DFT results

When Zn4Se3S in P-43m is calculated with r2SCAN, the field gradient Vzz (Zn) is -0.44 ×10²¹ V/m², the field gradient's asymmetry (Zn) is 0.00, the quadrupole coupling size (Zn) is 1.29 MHz, the highest NQR line (Zn) is 0.387 MHz, the field gradient Vzz (Se) is -3.06 ×10²¹ V/m² and the field gradient's asymmetry (Se) is 0.00.